DFT results

NiPtIrHf [Pmmm] by DFT-LDA -> unit cell volume 57.03 Å³, number of atoms in the cell 4
AuPt [R-3m] by DFT (PBEsol) -> unit cell volume (hexagonal axes, 6 atoms) 95.51 Å³